{"compound": "LaYAg2Sn2", "space_group": "P3m1, trigonal", "method": "r2SCAN", "energy above the convex hull [meV atom⁻¹]": 1, "cohesive energy E_c [eV atom⁻¹]": 4.08, "D(E_F) [per eV per atom]": 0.12, "Sommerfeld constant without mass enhancement [mJ/(mol K²)]": 1.68, "density [g/cm^3]": 7.45, "formation energy per atom including spin-orbit coupling [eV atom⁻¹]": -0.696}
{"compound": "BaSr2Ga", "space_group": "Cmcm, orthorhombic", "method": "r2SCAN", "energy above the convex hull [meV atom⁻¹]": 29, "cohesive energy E_c [eV atom⁻¹]": 2.35, "D(E_F) [per eV per atom]": 0.27, "Sommerfeld constant without mass enhancement [mJ/(mol K²)]": 2.52, "density [g/cm^3]": 3.65}
{"compound": "MnAl6Si2", "space_group": "P-62m", "method": "PBEsol+DMFT", "coefficient of the T-linear term in the electronic heat capacity [mJ/(mol K²)]": 9.099}
{"compound": "Sc2NiRh", "space_group": "P4/mmm, tetragonal", "method": "r2SCAN", "energy above the convex hull [meV atom⁻¹]": 10, "cohesive energy E_c [eV atom⁻¹]": 5.30, "D(E_F) [per eV per atom]": 0.51, "Sommerfeld constant without mass enhancement [mJ/(mol K²)]": 4.76, "density [g/cm^3]": 6.49}
{"compound": "Ti3Al metallic glass", "method": "r2SCAN", "remark": "a learned potential made the glass; some cells are partly ordered", "lattice vibrational entropy at 300 K [k_B per atom]": 3.40, "zero-point energy [meV atom⁻¹]": 39.4}
{"compound": "Sc3Cu2Zn4", "space_group": "C2/m, monoclinic", "method": "r2SCAN", "energy above the convex hull [meV atom⁻¹]": 17, "cohesive energy E_c [eV atom⁻¹]": 3.21, "D(E_F) [per eV per atom]": 0.51, "Sommerfeld constant without mass enhancement [mJ/(mol K²)]": 10.71, "density [g/cm^3]": 5.87}
{"compound": "SrAgGa2Al", "space_group": "I-4m2, tetragonal", "method": "r2SCAN", "energy above the convex hull [meV atom⁻¹]": 0.0, "cohesive energy E_c [eV atom⁻¹]": 3.20, "D(E_F) [per eV per atom]": 0.32, "Sommerfeld constant without mass enhancement [mJ/(mol K²)]": 3.80, "density [g/cm^3]": 5.68}
{"compound": "Mg2Pt4CuSi3", "space_group": "P-4m2, tetragonal", "method": "r2SCAN", "energy above the convex hull [meV atom⁻¹]": 96, "cohesive energy E_c [eV atom⁻¹]": 5.05, "D(E_F) [per eV per atom]": 0.30, "Sommerfeld constant without mass enhancement [mJ/(mol K²)]": 7.0, "density [g/cm^3]": 10.01, "formation energy per atom including spin-orbit coupling [eV atom⁻¹]": -0.629}
{"compound": "Mo2NiGa", "space_group": "F-43m, cubic", "method": "PBEsol+DMFT", "coefficient of the T-linear term in the electronic heat capacity [mJ/(mol K²)]": 12.156}
{"compound": "neodymium formate (Nd(HCO2)3)", "space_group": "R3m, rhombohedral", "method": "r2SCAN", "C_V at 50 K [J/(mol K)]": 32, "C_V at 100 K [J/(mol K)]": 94, "C_V at 200 K [J/(mol K)]": 150, "C_V at 298 K [J/(mol K)]": 176, "C_V at 600 K [J/(mol K)]": 234, "C_V at 1000 K [J/(mol K)]": 274}
{"compound": "BaPdZnIn2", "space_group": "P4/nmm", "method": "r2SCAN", "energy above the convex hull [meV atom⁻¹]": 102, "cohesive energy E_c [eV atom⁻¹]": 3.01, "D(E_F) [per eV per atom]": 0.64, "Sommerfeld constant without mass enhancement [mJ/(mol K²)]": 7.55, "density [g/cm^3]": 7.10}
{"compound": "CeAuI6", "space_group": "P-1, triclinic", "method": "r²SCAN+rVV10", "energy above the convex hull [meV atom⁻¹]": 84, "cohesive energy E_c [eV atom⁻¹]": 2.88, "D(E_F) [per eV per atom]": 0.36, "Sommerfeld constant without mass enhancement [mJ/(mol K²)]": 6.80, "density [g/cm^3]": 5.58, "formation energy per atom including spin-orbit coupling [eV atom⁻¹]": -0.765}
{"compound": "TaCo4Al5", "space_group": "P4/mmm, tetragonal", "system": "-0.5% isotropic strain within the (001) plane", "method": "PBEsol+DMFT", "coefficient of the T-linear term in the electronic heat capacity [mJ/(mol K²)]": 11.15}
{"compound": "Ni9In2Sb", "space_group": "P4/mmm", "method": "r2SCAN", "energy above the convex hull [meV atom⁻¹]": 50, "cohesive energy E_c [eV atom⁻¹]": 4.17, "D(E_F) [per eV per atom]": 0.57, "Sommerfeld constant without mass enhancement [mJ/(mol K²)]": 16.1, "density [g/cm^3]": 9.67, "formation energy per atom including spin-orbit coupling [eV atom⁻¹]": -0.073}
{"compound": "Ti6CrRu5", "space_group": "Immm, orthorhombic", "method": "r2SCAN", "energy above the convex hull [meV atom⁻¹]": 22, "cohesive energy E_c [eV atom⁻¹]": 5.94, "D(E_F) [per eV per atom]": 0.56, "Sommerfeld constant without mass enhancement [mJ/(mol K²)]": 15.8, "density [g/cm^3]": 8.11}
{"compound": "δ1-molybdenum mononitride (MoN)", "system": "sheared by +2.4% between the [11-20] and [0001] axes", "method": "PBEsol+DMFT", "coefficient of the T-linear term in the electronic heat capacity [mJ/(mol K²)]": 3.040}